Computed values

With DFT (PBEsol), we obtain for cubic perovskite RbMgF$_{3}$ in Pm$\bar{3}$m, No. 221 a G$_{VRH}$ of 46.56 GPa, a polycrystalline Young's modulus (Hill) of 115.4 GPa, a single-crystal elastic constant C11 of 129.4 GPa, a single-crystal elastic constant C12 of 45.76 GPa, a single-crystal elastic constant C44 of 50.02 GPa and a highest zone-center phonon frequency of the computed cell of 456.5 cm-1. With r²SCAN+U+rVV10, we obtain for MnPO$_{4}$·6H$_{2}$O in P1, No. 1 a density ρ of 2.29 g/cm^3 and a signed distance to the hull of all other phases (positive above) of 35 meV/atom. With r²SCAN+rVV10, we obtain for NiGa2Se4 in P-3m1 a magnetic moment of 0.00 μB/atom. Calculations on Ca$_{3}$Pd$_{2}$ in R$\bar{3}$, No. 148 with DFT (r2SCAN) yield an atomic volume of 25.9 Å³ per atom.